Calculations on TmAuO2 (P63/mmc) with r²SCAN yield a unit cell volume (Z = 2) of 125.4 Å³ and a volume per atom of 15.68 Å³.
Calculations on hexagonal SnIn2CdO6 (P-6m2, #187) with DFT-LDA yield a unit-cell volume (Z = 1) of 134.3 Å³.
Calculations on rhombohedral NpTlNa2Br6 (R3, #146) with r2SCAN+U yield a unit cell volume (hexagonal axes, Z = 3) of 1035 Å³.
With r2SCAN+D4, we obtain for orthorhombic N3Cl (Cmc21, #36) a conventional cell volume of 301.8 Å³, a number of formula units Z of 4 and a volume per atom of 18.86 Å³.
Calculations on Y2Pd2Cd (P4/mbm) with BEEF-vdW yield a unit cell volume (10 atoms) of 227.7 Å³.
Calculations on rhombohedral ZnNb2Hf4B10 (R-3m, #166) with r²SCAN yield a volume of the conventional unit cell (hexagonal axes, 51 atoms) of 544.2 Å³.
Calculations on rhombohedral HfBa4O6 (R-3c, #167) with HSE yield a volume of the conventional unit cell (hexagonal axes) of 1204 Å³ and a number of formula units Z of 6.
Calculations on tetragonal Zn2HgCdS4 (I-42m, #121) with MACE-MPA-0 (machine-learned potential) yield a volume of the conventional unit cell of 371.5 Å³, a number of atoms in the cell of 16 and a volume per atom of 23.22 Å³.
With rev-vdW-DF2, we obtain for AgCuGa4 (P4/mmm) a cell volume (Z = 1) of 110.5 Å³ and a volume per atom of 18.42 Å³.
Calculations on Pb2SSe (P-4m2) with GGA-PBEsol yield a conventional cell volume (4 atoms) of 147.8 Å³.
Calculations on rhombohedral U3RhCs2O12 (R-3m, #166) with r²SCAN yield a unit-cell volume (hexagonal axes) of 965.5 Å³ and a number of atoms in the cell of 54.
Calculations on tetragonal InIr2Pa2 (P4/mbm, #127) with r²SCAN yield a cell volume of 213.6 Å³ and a number of formula units Z of 2.
With HSE, we obtain for tetragonal CuTiZr (P4/nmm, #129) a unit-cell volume (Z = 2) of 103.9 Å³.
With GGA-PBE, we obtain for δ′-NbN (P63/mmc, #194) a unit cell volume of 42.85 Å³ and a number of atoms in the cell of 4.
With r2SCAN+rVV10, we obtain for ZrO(NO2)2 (P21/m) a volume of the conventional unit cell (Z = 2) of 225.6 Å³.
Calculations on wurtzite HgS (P63mc) with GGA-PBEsol yield a cell volume (Z = 2) of 101.5 Å³.